{"formula": "Ag2HgSnSe2S2", "sg": "C2", "xc": "r2SCAN+rVV10", "Vzz(Ag) [×10²¹ V/m²]": -6.71, "silver electric field gradient (EFG) asymmetry parameter": 0.68, "Vzz(Sn) [×10²¹ V/m²]": -1.82, "tin electric field gradient (EFG) asymmetry parameter": 0.35, "Vzz(Se) [×10²¹ V/m²]": -23.6, "selenium electric field gradient (EFG) asymmetry parameter": 0.94}
{"formula": "Pt₄SrSb₆", "sg": "C2/c, no. 15", "xc": "r²SCAN", "Vzz(Sr) [×10²¹ V/m²]": -3.28, "strontium electric field gradient (EFG) asymmetry parameter": 0.39, "Sr NQCC (absolute value) [MHz]": 24.2, "frequency of the uppermost Sr NQR line [MHz]": 3.98}
{"formula": "SnTl₂TeS₅", "sg": "Cmc2₁, no. 36", "xc": "r2SCAN+rVV10", "Vzz(Sn) [×10²¹ V/m²]": -10.6, "tin electric field gradient (EFG) asymmetry parameter": 0.33, "Vzz(Te) [×10²¹ V/m²]": -22.8, "tellurium electric field gradient (EFG) asymmetry parameter": 0.19}
{"formula": "Ca2La4As3N2", "sg": "I4/mmm", "xc": "r2SCAN+rVV10", "Vzz(Ca) [×10²¹ V/m²]": -7.06, "calcium electric field gradient (EFG) asymmetry parameter": 0.00, "Ca NQCC (absolute value) [MHz]": 6.97, "frequency of the uppermost Ca NQR line [MHz]": 1.49, "Vzz(La) [×10²¹ V/m²]": -25.3, "lanthanum electric field gradient (EFG) asymmetry parameter": 0.34}